| compound | symmetry | theory | remark | result |
|---|---|---|---|---|
| LiRbO | Pnma, no. 62 | rev-vdW-DF2 | - | cell volume 203.6 Å³; number of atoms in the cell 12 |
| CaB2TeO6 | P-31c | r2SCAN | - | cell volume 237.0 Å³; number of atoms in the cell 20; volume per atom 11.85 Å³ |
| Co2Sn2Si | P-3m1 | LDA | - | cell volume 82.87 Å³; number of atoms in the cell 5 |
| ZnErF5 | P21/m, no. 11 | r2SCAN | - | cell volume (14 atoms) 179.2 Å³ |
| Al9Ir3Sc2 | Cmcm, no. 63 | r2SCAN | - | cell volume 888.7 Å³; number of formula units Z 4; volume per atom 15.87 Å³ |
| Sn2InCu3Ag2 | Pm, no. 6 | MACE-MPA-0 (machine-learned potential) | - | cell volume 150.1 Å³; number of formula units Z 1 |
| 9R perovskite barium metasilicate | - | r2SCAN | - | cell volume (hexagonal axes) 532.8 Å³; number of formula units Z 9 |
| AgMg11Y | C2/m, no. 12 | r2SCAN | - | cell volume (Z = 2) 589.2 Å³ |
| ZnMgP | C2/m, no. 12 | r2SCAN | - | cell volume (Z = 4) 221.1 Å³ |
| ZnPb2SeTe2 | I-4m2, no. 119 | PET-MAD-S 1.6 (machine-learned potential) | - | cell volume (12 atoms) 453.3 Å³; volume per atom 37.77 Å³ |
| Ti2SiN | P63/mmc, no. 194 | PBEsol | - | cell volume 96.08 Å³; number of atoms in the cell 8 |
| BaCaMn8As4 | P2/m | PBEsol | doubtful: the cells may be in different spin or electronic states, so their differences needn't come from the stated change | cell volume (14 atoms) 222.8 Å³; volume per atom 15.91 Å³ |
| GaAl2RhO6 | R3 | HSE06 | - | cell volume (hexagonal axes) 277.8 Å³; number of formula units Z 3 |
| In2Ba3O5Se | P4/mmm, no. 123 | LDA | - | cell volume 200.3 Å³; number of atoms in the cell 11; volume per atom 18.21 Å³ |
| AlW | Cmmm, no. 65 | LDA | - | cell volume (Z = 2) 59.35 Å³ |
| Ir2Sc4Li | R-3m, no. 166 | PBEsol | - | cell volume (hexagonal axes, 21 atoms) 390.5 Å³ |
| TiVWAl | F-43m | r2SCAN | - | cell volume 242.4 Å³; number of formula units Z 4; volume per atom 15.15 Å³ |
| Zn10Ru2Gd | Cmcm, no. 63 | PBE+U | - | cell volume 833.0 Å³; number of atoms in the cell 52; volume per atom 16.02 Å³ |
| CeI2Br6 | C2/c, no. 15 | r²SCAN+rVV10 | - | cell volume 1385 Å³; number of atoms in the cell 36 |
| AgIn2AsS2 | Cc | r2SCAN | - | cell volume 623.0 Å³; number of atoms in the cell 24 |
| FeNi | P-6m2, no. 187 | PBE | - | cell volume (Z = 1) 22.67 Å³ |
| Ga2Se2Te | I41md | PBEsol | - | cell volume 564.3 Å³; number of atoms in the cell 20; volume per atom 28.21 Å³ |
| GaRuTi | P-62m, no. 189 | PBEsol | - | cell volume (9 atoms) 129.8 Å³ |
| Sn3HfMg2I14 | P1, no. 1 | HSE06 | - | cell volume 893.4 Å³; number of atoms in the cell 20 |
| NiPd2IrGe2 | P4/nmm, no. 129 | PBEsol | - | cell volume 172.7 Å³; number of formula units Z 2 |
| Au2Pd8As | P4/mmm, no. 123 | r2SCAN | - | cell volume (Z = 1) 173.8 Å³; volume per atom 15.80 Å³ |
| Zr4Mg5 | I4/mmm, no. 139 | HSEsol | - | cell volume (18 atoms) 401.3 Å³; volume per atom 22.29 Å³ |
| Ru3As2P10 | P1, no. 1 | r2SCAN | - | cell volume (15 atoms) 242.6 Å³ |
| LaH3O3 | P63 | PBEsol | - | cell volume 136.1 Å³; number of atoms in the cell 14 |
| Sn2AlTaO6 | P4/mmm | revPBE | - | cell volume (10 atoms) 124.6 Å³ |
| CoPtNi | I4mm | EAM (force field) | - | cell volume 72.14 Å³; number of atoms in the cell 6 |
| Tm4Ba3O9 | R32, no. 155 | r2SCAN | - | cell volume (hexagonal axes) 783.4 Å³; number of formula units Z 3; volume per atom 16.32 Å³ |